DFT results

[r2SCAN] Co2 Ga1 Y1 [R-3m]: site moments (Y) = -0.05 μB, site moments (Co) = 1.70 μB